Computed values

With HSE06 hybrid DFT, we obtain for electrons trapped by the film itself in non-crystalline Hf–Si–N–O (18.2 at.% Hf, 18.2 at.% Si, 18.2 at.% N and 45.5 at.% O) (remark: this method missed its lab check in oxides; a learned potential made the glass) a σ[ε_vert(-1→0) − E_VBM] over sites of 0.30 eV and a σ[ε_vert(-2→-1) − E_VBM] over sites of 0.75 eV.